DFT results

Compound, Symmetry, Case, Functional, Result
aragonite (calcium carbonate), -, O self-interstitial, HSE, (+/0) thermodynamic transition level above the valence band edge 0.63 eV; (+/0) thermodynamic transition level below the conduction band edge 5.58 eV; (0/2-) thermodynamic transition level above the valence band edge 3.22 eV; (0/2-) thermodynamic transition level below the conduction band edge 3.00 eV
C9H14ClN3O3, P2_1, -, HSE, "calculated smallest direct band-gap energy Eg,dir 4.55 eV; calculated Eg (with SOC) 4.54 eV"
Ga4HfSc, Immm, -, r²SCAN, real part of the dielectric constant at a wavelength of 633 nm 4.2; imaginary permittivity ε″ at 633 nm 21
Ni6PdPt2Ru3, Pmm2, -, N12, calculated VBM–CBM gap 0.00 eV
K2O6TaU, Fm-3m, -, r2SCAN+U, shear modulus μ 90.0 GPa; modulus of elasticity in tension 230 GPa; Poisson's ratio ν 0.28; D_calc 6.88 g/cm3; incompressibility K 173 GPa; universal anisotropy index A^U 0.48
BaGaLaO4, P2_12_12_1, at T = 300 K, r²SCAN, cubic anharmonicity of the forces at classical thermal amplitudes as a percentage of the harmonic term 17; percentage contribution of four-phonon processes to the scattering of heat-carrying phonons 8; coherence contribution to lattice thermal conductivity in percent 21
OSSr2, R-3m, keeping the Ba2OS lattice, HSE, calculated VBM–CBM gap 3.22 eV
La5RuTe4, I4/m, 99Ru Mössbauer spectrum, r2SCAN+rVV10, Ru Mössbauer isomer shift with respect to ruthenium metal 0.49 mm/s; electric quadrupole interaction parameter eQV_zz for ruthenium -2.47 mm/s; Vzz(Ru) -31.9 ×10²¹ V/m²; asymmetry parameter of the electric field gradient at Ru 0.00
HfSTe2, P2_1/m, -, r2SCAN+D3(BJ), average volume per atom 25.3 A^3/atom
strontium orthostannate (Sr2SnO4), Cmce, Li substitutional on Sr, r2SCAN with HSE06 band edges, "PL FWHM (300 K, electron capture, initial charge 0) 0.65 eV"
ZrVSi, I4/mmm, -, r²SCAN, mean net atomic charge of Zr from Bader analysis 1.35 e; mean net atomic charge of V from Bader analysis 0.49 e; mean net atomic charge of Si from Bader analysis -1.84 e
Pd3Zn4, R-3m, -, r²SCAN, Pd 4d contribution to N(EF) in states per eV per Pd atom 0.19; Zn 3d contribution to N(EF) in states per eV per Zn atom 0.009
beta-AuSe, C2/m, -, HSE06 with spin–orbit coupling, "undoped electrical conductivity normalised by relaxation time τ (third principal axis, 300 K) 0.030 ×10¹⁸ per Ω m s; undoped electrical conductivity normalised by relaxation time τ (third principal axis, 600 K) 0.40 ×10¹⁸ per Ω m s; undoped electrical conductivity normalised by relaxation time τ (third principal axis, 900 K) 1.3 ×10¹⁸ per Ω m s"
GaNaSe2, I-42d, -, PET-MAD-S 1.6 (machine-learned potential), lowest q = 0 optical phonon frequency ν_opt (minus sign if imaginary) 55.53 cm-1
AgCl3Fe, C2/m, -, r2SCAN+U+rVV10, ΔE_hull 20 meV per atom; D_calc 4.27 g/cm3
iridium pernitride (IrN2), P2_1/c, -, r2SCAN+rVV10, total magnetic moment per atom 0.00 μB per atom
ordered PdS0.5Se0.5, P-4m2, -, LDA, electronic DOS in a window of about ±0.2 eV centered on the Fermi energy 0.291 states/eV per atom; avg. Fermi velocity vF 2.171 10⁵ m/s; Voigt–Reuss–Hill shear modulus 16.78 GPa; VRH-averaged elastic modulus E 47.93 GPa; C11 142.1 GPa; C12 61.09 GPa
AsOSrZn, P-3m1, -, r²SCAN, static relative permittivity 12.2
Pb2(CO3)Cl2, P4/mbm, -, r²SCAN, vibrational free energy F_vib at T = 50 K 64 meV per atom; vibrational free energy F_vib at T = 100 K 58 meV per atom; vibrational free energy F_vib at T = 200 K 37 meV per atom; vibrational free energy F_vib at T = 298 K 7 meV per atom; vibrational free energy F_vib at T = 600 K -120 meV per atom; vibrational free energy F_vib at T = 1000 K -344 meV per atom
C8H8Br2N2OSTe, P-1, -, r2SCAN+rVV10, electron effective mass for density of states calculations 6.5 m_e; effective density of states for electrons at T = 300 K 4.2e+20 cm^-3; energy separation between the two lowest conduction bands 0.28 eV; effective mass (holes) 1.4 m_e; hole DOS effective mass 2.5 m_e; effective density of states in the valence band at 300 K 9.7e+19 cm^-3
AsO4Ru, I4_1md, at T = 600 K, r²SCAN, median mean free path of heat-carrying phonons 16 nm; median speed of heat-carrying phonons 4.2 km s⁻¹; median relaxation time of heat-carrying phonons 3.2 ps
F5HMn, C2/c, -, r2SCAN+U+rVV10, ΔE_hull 54 meV per atom; D_calc 3.28 g/cm3
O3-potassium chromite, -, -, r2SCAN+U, m* of holes parallel to the (001) plane 5.9 m_e; hole mass parallel to the c-axis 13 m_e
Ag5Al7, Pm, -, r²SCAN, real part of the dielectric constant at a wavelength of 633 nm -22; imaginary permittivity ε″ at 633 nm 23